DFT results

| crystal | symmetry | theory | result |
|---|---|---|---|
| InGa3AsSb3 | Cm | HISS+SOC | cell volume V 370.3 Å³; number of formula units Z 2 |
| B2AsSb | R3m | PBEsol | cell volume V (hexagonal axes, Z = 3) 189.5 Å³; volume per atom 15.79 Å³ |
| BaPb2 | P6/mmm | OFR2 | cell volume V (3 atoms) 113.3 Å³ |
| B-site ordered inverse spinel NFO | P4122 | r2SCAN+U | cell volume V (Z = 4) 291.8 Å³ |
| LuSc3Ti2Co6 | Cm | PBEsol | cell volume V (Z = 2) 342.3 Å³ |
| Pb5SnS4Se2 | P1 | PBEsol | cell volume V 314.6 Å³; number of formula units Z 1 |
| Y3BiSe2 | P-3m1 | r2SCAN | cell volume V (6 atoms) 157.7 Å³ |
| La2RhPtP2 | P-6m2 | r2SCAN | cell volume V (6 atoms) 126.3 Å³ |
| Lu2MgSiC | Cmcm | r2SCAN | cell volume V 376.4 Å³; number of atoms in the cell 20 |
| hexagonal barium dichloride | - | PBEsol | cell volume V 253.7 Å³; number of atoms in the cell 9; volume per atom 28.19 Å³ |
| silver(I) nitrate | R-3c | r2SCAN | cell volume V (hexagonal axes, Z = 6) 278.4 Å³ |
| TaNbWC3 | Fmm2 | MACE-MPA-0 (machine-learned potential) | cell volume V (Z = 4) 265.8 Å³; volume per atom 11.07 Å³ |
| trinickel silicide | Pm-3m | PBE | cell volume V (Z = 1) 43.07 Å³ |
| SrMg2As2 | P-3m1 | r2SCAN+rVV10 | cell volume V (Z = 1) 123.9 Å³ |
| Si2Se3S | I212121 | r2SCAN+rVV10 | cell volume V 1154 Å³; number of atoms in the cell 48 |
| Ge40Sb7 | P31m | r2SCAN+rVV10 | cell volume V (47 atoms) 1134 Å³; volume per atom 24.13 Å³ |